| Formula | Symmetry | Theory | Result |
|---|---|---|---|
| orthorhombic Rb$_2$Pd$_3$Se$_4$ | Fddd | r2SCAN + spin-orbit coupling | energy separation of the spin-split valence bands 0.00 meV; valence-band spin-splitting coefficient α 0.00 eV Å; conduction band spin-splitting energy 0.00 meV; CB spin-splitting coefficient α 0.00 eV Å |
| monoclinic K$_4$ThO$_4$ | C2/m | HSE06 hybrid DFT | calculated bandgap energy 2.59 eV |
| monoclinic CaPt$_2$InSn | P2$_1$/m | r2SCAN meta-GGA | Fermi-level DOS projected onto Ca 3d orbitals (per eV per Ca atom) 0.32; Fermi-level DOS projected onto Pt 5d orbitals (per eV per Pt atom) 0.24; Fermi-level DOS projected onto In 5s orbitals (per eV per In atom) 0.054; Fermi-level DOS projected onto In 5p orbitals (per eV per In atom) 0.52; Fermi-level DOS projected onto Sn 5s orbitals (per eV per Sn atom) 0.079; Fermi-level DOS projected onto Sn 5p orbitals (per eV per Sn atom) 0.43 |
| Zr4PtN2 | Cmcm | r2SCAN meta-GGA | Zr 4d electron count per atom (filled states) 2.8; centroid of the occupied Zr 4d PDOS (E$_F$ = 0) -2.79 eV; Pt 5d electron count per atom (filled states) 8.8; centroid of the occupied Pt 5d PDOS (E$_F$ = 0) -4.18 eV; N 2p electron count per atom (filled states) 4.1; centroid of the occupied N 2p PDOS (E$_F$ = 0) -4.82 eV |
| monoclinic Zn$_2$NiMn$_3$O$_8$ | C2/m | r2SCAN+U | formation energy from the elements -1.83 eV/atom |
| Zr3Cu4Ge2 | P-62m | r2SCAN meta-GGA | ratio of absorption cross-section to particle volume for a small sphere suspended in water at wavelengths of 400 to 700 nm 13 μm²/μm³; ratio of absorption cross-section to particle volume for a small sphere suspended in water at wavelengths of 700 to 1350 nm 4.7 μm²/μm³ |
| tetragonal Fe$_3$PdNi$_{12}$ | P4/mmm | HSE06 hybrid DFT | calculated bandgap energy 0.00 eV |
| Cu3GeO2(PO4)2 | P21/m | r2SCAN meta-GGA | m$_e$* 15.00 m_e |
| hexagonal Ta$_4$Cu$_3$ | P6/mmm | r2SCAN meta-GGA | L* 78; a* 1; yellowness (b*) -4; C* 4 |
| tetragonal HfPd$_6$Sb | P4/mmm | r2SCAN meta-GGA | minimum Pd–Pd interatomic distance 2.78 Å; nearest-neighbour bond length d(Hf–Pd) 2.79 Å; nearest-neighbour bond length d(Pd–Sb) 2.84 Å |
| HfNiPb | F-43m | r2SCAN meta-GGA | magnetic moment 0.00 Bohr magnetons per atom |
| tetragonal TaW$_2$Al$_5$ | P4/mmm | r2SCAN meta-GGA | reflectivity at 589 nm 54.66 %; refractive index at 589 nm 4.236; optical extinction coefficient at a wavelength of 589 nm 3.155; refractive index at 193 nm 2.147; optical extinction coefficient at a wavelength of 193 nm 2.355 |